When Ga<sub>2</sub>CoLa [No. 65] is calculated with r2SCAN meta-GGA (remark: metallic, and in good metals electrons carry most of the heat), the bulk/shear modulus ratio is 1.93, the longitudinal sound velocity is 4.51 km s⁻¹, the shear wave velocity is 2.49 km s⁻¹, the mean sound velocity v<sub>m</sub> is 2.78 km s⁻¹, the Debye temp. is 305 K and the minimum lattice thermal conductivity κ<sub>min</sub> is 0.72 W/(m K).
When C<sub>13</sub>H<sub>12</sub>Br<sub>2</sub>N<sub>4</sub>OPb [No. 2] is calculated with r2SCAN+rVV10, the volume is 11.3 Å^3/atom.
When InBa<sub>2</sub>AsS<sub>5</sub> [No. 36] is calculated with r2SCAN+rVV10, the electric field gradient V<sub>zz</sub> at As is -16.3 ×10²¹ V/m², the electric field gradient asymmetry η at the arsenic nucleus is 0.15, the abs(C<sub>Q</sub>) for As is 122 MHz, the highest As NQR frequency is 61.4 MHz, the electric field gradient V<sub>zz</sub> at In is 5.64 ×10²¹ V/m² and the electric field gradient asymmetry η at the indium nucleus is 0.43.
We ran r2SCAN meta-GGA on SrCa2MgF8 [P2/m] and found that its 11 component of the elastic stiffness tensor in Voigt notation is 107 GPa, its 12 component of the elastic stiffness tensor in Voigt notation is 69.7 GPa, its 13 component of the elastic stiffness tensor in Voigt notation is 53.4 GPa, its 22 component of the elastic stiffness tensor in Voigt notation is 145 GPa, its 23 component of the elastic stiffness tensor in Voigt notation is 48.2 GPa and its 33 component of the elastic stiffness tensor in Voigt notation is 168 GPa.
We ran r2SCAN, of the electrons alone, at long wavelengths on ZnHfF6 [R-3] and found that its index of refraction (n) is 1.481 and its birefringence is 0.008.
When UTl<sub>2</sub>Br<sub>6</sub> [No. 2] is calculated with r2SCAN+rVV10, the effective mass of conduction electrons along a direction inclined 16° to the reciprocal lattice vector a* is 7.7 m0, the electron effective mass at 15° from c* is 8.2 m0 and the electron effective mass at 16° from the b axis is 17 m0.
When ScLi<sub>2</sub>AsSe<sub>4</sub> [No. 10] is calculated with r2SCAN shifted to the HSE06 gap, the calculated absorption onset relative to the band gap is 0.56 eV, the absorption threshold for vertical transitions at α = 10 μm⁻¹ is 2.52 eV, the direct optical absorption coefficient α at λ = 589 nm is 0.00 per μm and the photovoltaic efficiency limit of a 0.5 μm film from direct optical transitions is 12.9 %.
When UAsTe [No. 129] is calculated with r2SCAN+rVV10, the 6d-projected local density of states at the Fermi level per eV per uranium atom is 0.18, the 5f-projected local density of states at the Fermi level per eV per uranium atom is 1.77, the 4s-projected local density of states at the Fermi level per eV per arsenic atom is 0.021, the 4p-projected local density of states at the Fermi level per eV per arsenic atom is 0.20, the 5s-projected local density of states at the Fermi level per eV per tellurium atom is 0.006 and the 5p-projected local density of states at the Fermi level per eV per tellurium atom is 0.095.
When n-type conduction in iridium disulphide (IrS<sub>2</sub>) [No. 62] is calculated with r2SCAN + SOC (remark: The undoped crystal's own electrons and holes change the coefficient by 10 μV/K or more up to 10¹⁹ per cm³ at 600 K and up to 10²⁰ at 900 K, and the second set's often at heavier doping and lower temperature too. Those values, of which some even have their sign reversed, hang on the gap, and on giving electrons and holes the same relaxation time. r2SCAN usually makes a gap too narrow. HSE06 gives these bands a gap of 1.11 eV), the thermopower S with 1e+18 carriers/cm³ at 300 K is -571 μV K⁻¹, the thermopower S with 1e+19 carriers/cm³ at 300 K is -374 μV K⁻¹, the thermopower S with 1e+20 carriers/cm³ at 300 K is -190 μV K⁻¹ and the thermopower S with 1e+21 carriers/cm³ at 300 K is -94 μV K⁻¹.
We ran r2SCAN+rVV10 with HSE06 band edges on fluorine on the oxygen site (F<sub>O</sub>) in C<sub>18</sub>H<sub>15</sub>CrNO<sub>3</sub> [No. 2] (site 2i at 0.41 0.1 0.03) and found that its full width at half maximum of the emission band at 300 K for electron capture at charge +1 is 0.70 eV.
We ran r2SCAN meta-GGA on RhSbO<sub>4</sub> [No. 65] and found that its interband absorption onset energy is 1.89 eV, its solar absorptance of an opaque sample is 80 %, its visible light transmittance of a 10 nm film is 75 %, its hyperbolic window width is 0.00 eV and its mean imaginary part of the interband dielectric function from 800 to 2500 nm is 0.08.
When AgRb<sub>2</sub>Br<sub>2</sub>Cl<sub>2</sub> [No. 25] is calculated with r2SCAN+rVV10, the Rb 4p orbital occupancy per atom is 6.0, the occupied Rb 4p band center relative to the valence band maximum is -9.58 eV, the Ag 4d orbital occupancy per atom is 9.6, the occupied Ag 4d band center relative to the valence band maximum is -3.72 eV, the Br 4p orbital occupancy per atom is 5.5 and the occupied Br 4p band center relative to the valence band maximum is -1.76 eV.